According to r²SCAN+rVV10, ZrSnS4 (Pmn21) has a layer electron affinity of 6.28 eV, a layer thickness between outermost nuclei of 2.91 Å, a layer strain when freed of 0.0 %, a layer spacing in the crystal of 5.95 Å and a shortest contact between layers of 3.70 Å. At the r²SCAN+rVV10 level, PtS$_4$Ti (P2/m) shows a layer electron affinity of 5.46 eV, a layer thickness between outermost nuclei of 2.82 Å, a layer spacing in the crystal of 5.70 Å and a shortest contact between layers of 3.52 Å. At the r²SCAN+rVV10 level, GdOAt (P4/nmm) shows a layer electron affinity of 2.95 eV, a layer thickness between outermost nuclei of 6.19 Å, a layer strain when freed of 0.0 %, a layer spacing in the crystal of 9.49 Å and a shortest contact between layers of 4.35 Å.